Computed values

Formula  Symmetry  Method  Result
InLa<sub>3</sub>Te<sub>6</sub>  Cmc2<sub>1</sub>, #36  r2SCAN+rVV10  unit cell volume (40 atoms) 1464 Å³
CSe2  Cmce  optB88-vdW  volume of the conventional unit cell (Z = 4) 341.3 Å³; volume per atom 28.44 Å³
Ga<sub>2</sub>Ti<sub>5</sub>HfO<sub>2</sub>  Amm2, #38  DFT-PBEsol  unit cell volume 272.5 Å³; number of formula units Z 2; volume per atom 13.63 Å³
Gd3AlCrS7  P1  DFT-r2SCAN  unit cell volume 505.0 Å³; number of atoms in the cell 24